compound & symmetry & case & method & remark & surface energy γ [J/m2] & experimental value \\
\hline
monoclinic TaNi4Ga & C2/m, no. 12 & (100) facet, 8.5 Å film & HISS & doubtful: it includes the strain energy of another functional's geometry & 2.06 & - \\
Au & Im-3m & (311) surface, 3.4 Å film & DFT (PBEsol) & - & 1.26 & Au (Fm-3m): mean surface energy = 1.37 J/m² (measurement temperature uncertain) \\
Ga3Se & R-3m & (0001) surface & r²SCAN+rVV10 & - & 0.52 & - \\
rhombohedral Hf6Rh7As3Te4 & R3, no. 146 & (10-11) facet & r2SCAN meta-GGA & - & 1.38 & - \\